Calculated properties

DFT (r2SCAN) predicts that Sc<sub>3</sub>BiP<sub>2</sub> (P6<sub>3</sub>/mmc) has a bulk modulus of 88 GPa.
r2SCAN+rVV10 predicts that MgZnSnSe4 (I-4) (at 600 K) has a frequency below which heat is carried (50%) of 34 cm-1 and a frequency below which heat is carried (90%) of 70 cm-1.